DFT results

r2SCAN meta-GGA run on NdRu₃B₂ in P6/mmm finished: shortest Ru–B distance = 2.20 Å, nearest-neighbour Nd–Nd distance = 3.03 Å
r2SCAN meta-GGA run on BaZn₃V₂O₈(OH)₂ in R-3m finished: shortest O–H distance = 1.00 Å, shortest V–O distance = 1.67 Å, shortest Zn–O distance = 1.94 Å, shortest Ba–O distance = 2.82 Å
r²SCAN+rVV10 run on C₄H₇Cl₃O in P2₁/c finished: shortest C–H distance = 1.09 Å, shortest C–O distance = 1.22 Å, shortest C–Cl distance = 1.77 Å
r²SCAN+rVV10 run on C₄H₁₂FeN₁₀S₄ in P-1 finished: shortest N–H distance = 1.02 Å, shortest C–N distance = 1.17 Å, shortest C–S distance = 1.63 Å, shortest Fe–N distance = 1.90 Å
r²SCAN+rVV10 run on K3AgNp2S6 in C2/m finished: shortest Np–S distance = 2.71 Å, shortest Ag–S distance = 2.84 Å, shortest K–S distance = 3.08 Å
r2SCAN meta-GGA run on BaPuO2N in P4/mmm finished: shortest Pu–N distance = 2.09 Å, shortest Pu–O distance = 2.21 Å, shortest Ba–O distance = 3.04 Å
r²SCAN+rVV10 run on CrNbSe5 in P21/m finished: nearest-neighbour Se–Se distance = 2.37 Å, shortest Cr–Se distance = 2.47 Å, shortest Nb–Se distance = 2.64 Å
r²SCAN+U run on LaCoB₅O₁₀ in P2₁/c finished: shortest B–O distance = 1.34 Å, shortest Co–O distance = 2.08 Å, shortest La–O distance = 2.38 Å
r2SCAN meta-GGA run on TiCuZn₂ in F-43m finished: shortest Cu–Zn distance = 2.61 Å, shortest Ti–Cu distance = 2.61 Å, shortest Ti–Zn distance = 2.61 Å
r2SCAN meta-GGA run on Ba6In2O in P21/c finished: shortest Ba–O distance = 2.73 Å, shortest Ba–In distance = 3.46 Å
r2SCAN meta-GGA run on Ni₂Sb₃Te in Pm finished: shortest Ni–Sb distance = 2.54 Å, shortest Ni–Te distance = 2.55 Å
r2SCAN meta-GGA run on Hf₂Ni₂InSb in Pm finished: shortest Ni–Sb distance = 2.55 Å, shortest Hf–Ni distance = 2.56 Å, shortest Ni–In distance = 2.64 Å
r2SCAN meta-GGA run on BaRhCu₂ in R3m finished: shortest Rh–Cu distance = 2.50 Å, nearest-neighbour Cu–Cu distance = 2.51 Å, shortest Ba–Rh distance = 2.94 Å
r²SCAN+rVV10 run on Rb₂AgBr₃ in Pnma finished: shortest Ag–Br distance = 2.69 Å, shortest Rb–Br distance = 3.36 Å
r2SCAN meta-GGA run on PdCu₄Au₃ in Pmma finished: shortest Cu–Au distance = 2.64 Å, shortest Pd–Cu distance = 2.65 Å
r²SCAN+U+rVV10 run on Na₂CuMnI₆ in R3 finished: shortest Cu–I distance = 2.51 Å, shortest Mn–I distance = 2.78 Å, shortest Na–I distance = 3.06 Å